First-principles data

RuAl6 (space group Cmcm) by DFT-r2SCAN -> Drude plasma frequency 3.29 eV, vF,rms 4.77 ×10⁵ m/s, λ × ρ0 25.3 ×10⁻¹⁶ Ω m², minimum plasma frequency 1.87 eV, maximum plasma frequency 4.14 eV, product of bulk resistivity and mean free path (ρ0λ) along the optimal axis 17.3 ×10⁻¹⁶ Ω m²
NaPrFeH6 (space group P3m1) by DFT-r2SCAN -> me* (∥ ab) 0.89 m_0, effective electron mass in the c direction 1.5 m_0
1L-HfS2/1L-GeSe by r2SCAN+rVV10 with HSE06 band edges (remark: unreliable, as it has next to no gap) -> conduction-band edge of HfS2 above that of GeSe -1.461 eV
SrPtAl6 (space group P4/mmm), neutral Pt vacancy, 32-atom cell by DFT-r2SCAN -> mean radial displacement of the defect's first coordination shell (positive outward) -0.027 Å, maximum change in position of a host atom 0.053 Å
P15S2 (space group P1) by r2SCAN+rVV10 -> energy barrier for interlayer sliding 3.36 meV Å⁻²
Rb2PbCdF6 (space group Fm-3m) by DFT-r2SCAN -> E_hull 33 meV atom⁻¹, cohesive energy of the solid 3.74 eV/atom, mass density 5.15 g/cm^3, DFT+SOC formation energy -2.639 eV/atom
rock-salt AgF (space group Fm-3m), (311) facet, top layer half a plane of Ag, then F by DFT-r2SCAN -> surface energy σ 0.42 J/m2
ScFeZn11 (space group C2/m) by DFT-r2SCAN -> Vzz(Sc) -1.51 ×10²¹ V/m², η of the EFG at Sc 0.57, magnitude of CQ(Sc) 8.06 MHz, highest Sc NQR frequency 1.67 MHz, Vzz(Fe) -3.24 ×10²¹ V/m², η of the EFG at Fe 0.20